Calculated properties

| Formula | Space group | Functional | Total magnetization [μB per formula unit] |
|---|---|---|---|
| Ba<sub>2</sub>MgPt<sub>2</sub>Zn | P-4m2 | DFT (r2SCAN) | 0.00 |